- ferroelectric RDP (rubidium dihydrogen phosphate): DD-r2SCANH with spin-orbit coupling calculated electronic band gap 10.1 eV